DFT results

Pb<sub>2</sub>BiInS<sub>5</sub> [Cmc2<sub>1</sub>, No. 36] / r2SCAN+rVV10 / distance to the convex hull: 18 meV/atom / cohesion energy: 3.61 eV per atom / ρ: 6.71 g/cm3 / SOC-corrected formation energy: -0.540 eV per atom
Eu(CH<sub>3</sub>ON)<sub>2</sub>(HCO<sub>2</sub>)<sub>3</sub> [C2, No. 5] / r²SCAN / distance to the convex hull: 128 meV/atom / cohesion energy: 4.73 eV per atom / ρ: 2.43 g/cm3
C18H17NO2S [P21] / r2SCAN+rVV10 / distance to the convex hull: 186 meV/atom / cohesion energy: 5.03 eV per atom / ρ: 1.42 g/cm3
CaZn<sub>3</sub>O<sub>4</sub> [Amm2, No. 38] / r²SCAN / distance to the convex hull: 97 meV/atom / cohesion energy: 4.17 eV per atom / ρ: 4.99 g/cm3
KCeTe<sub>4</sub> [P4/nbm, No. 125] / r2SCAN+rVV10 / distance to the convex hull: 8 meV/atom / cohesion energy: 3.67 eV per atom / ρ: 5.46 g/cm3
C<sub>17</sub>H<sub>15</sub>BrO [C2, No. 5] / r2SCAN+rVV10 / distance to the convex hull: 193 meV/atom / cohesion energy: 5.05 eV per atom / ρ: 1.58 g/cm3
C17H10BrNO4 [P21] / r2SCAN+rVV10 / distance to the convex hull: 397 meV/atom / cohesion energy: 5.28 eV per atom / ρ: 1.74 g/cm3
C18H32MnN2O8P2 [P-1] / r2SCAN+rVV10 / distance to the convex hull: 115 meV/atom / cohesion energy: 4.58 eV per atom / ρ: 1.55 g/cm3
Tl<sub>3</sub>InCl<sub>6</sub> [P4<sub>2</sub>/m, No. 84] / r2SCAN+rVV10 / distance to the convex hull: 0.0 meV/atom / cohesion energy: 3.12 eV per atom / ρ: 5.71 g/cm3 / SOC-corrected formation energy: -1.301 eV per atom
CmAt<sub>2</sub> [R3m, No. 160] / r2SCAN+rVV10 / distance to the convex hull: 0.0 meV/atom / ρ: 9.34 g/cm3 / total magnetic moment: 8 μB per formula unit / SOC-corrected formation energy: -1.010 eV per atom
Ti2FePdSb2 [I-42d] / r²SCAN / distance to the convex hull: 0.0 meV/atom / cohesion energy: 4.45 eV per atom / ρ: 7.57 g/cm3 / SOC-corrected formation energy: -0.579 eV per atom
(NH4)2PdCl6 [Fm-3m] / r2SCAN+rVV10 / distance to the convex hull: 5 meV/atom / cohesion energy: 3.11 eV per atom / ρ: 2.59 g/cm3 [observed: density 2.418 g/cm³ (298 K)]